## rhombohedral Ca$_{2}$CoSi in R3m
r2SCAN+rVV10 results
calculated density: 2.71 g/cm³

## rhombohedral NbPdBe$_{7}$ in R$\bar{3}$m
r2SCAN+rVV10 results
calculated density: 5.05 g/cm³
energy relative to the most stable decomposition products: 32 meV per atom
cohesive energy (E$_{coh}$): 4.54 eV per atom
total density of states (TDOS) at E$_{F}$: 0.37 per eV per atom

## hexagonal calcium zinc oxysulfide (CaZnOS) in P6$_{3}$mc
DFT-r2SCAN results
calculated density: 3.693 g/cm³
avg. NN distance r$_{NN}$: 2.106 Å
unit-cell parameter a: 3.750 Å
c-axis lattice parameter: 11.34 Å
mean radius of the first coordination shell around the zinc site: 1.898 Å
expt.: density 3.66 g/cm³ (hexagonal, calculated from lattice parameters), a = 3.757 Å (hexagonal)

## cubic Y$_{12}$Ru$_{6}$In in Im$\bar{3}$
DFT-r2SCAN results
calculated density: 6.18 g/cm³

## SrTa2O6 in P42/mnm
DFT-r2SCAN results
calculated density: 7.56 g/cm³
energy relative to the most stable decomposition products: 153 meV per atom
cohesive energy (E$_{coh}$): 7.00 eV per atom

## La2Pd2GeBi in P-6m2
DFT-r2SCAN results
calculated density: 8.48 g/cm³

## monoclinic HgPbSSe in P2/m, P = 4.5 GPa
DFT-PBEsol results
calculated density: 9.445 g/cm³
avg. NN distance r$_{NN}$: 2.772 Å
shortest Se–neighbor distance in the first coordination shell: 2.704 Å
maximum first-shell Se–neighbour separation r$_{max}$: 2.704 Å

## tetragonal SrAg$_{2}$GaS$_{4}$ in I$\bar{4}$2m
DFT-r2SCAN results
calculated density: 4.78 g/cm³

## monoclinic Cr$_{2}$NiIn in P2$_{1}$/m
DFT-r2SCAN results
calculated density: 7.85 g/cm³
energy relative to the most stable decomposition products: 62 meV per atom
cohesive energy (E$_{coh}$): 3.56 eV per atom
total density of states (TDOS) at E$_{F}$: 0.41 per eV per atom

## glassy Si$_{0.6}$Al$_{0.29}$Zn$_{0.11}$O$_{1.745}$
r2SCAN+rVV10 results
remark: a learned potential made the glass
mass density (ρ): 2.652 g/cm³
Young's modulus of elasticity: 74.921 GPa
average coordination number of the cations: 4.028
average bond distance: 1.705 Å
formation energy E$_{f}$: -2.885 eV per atom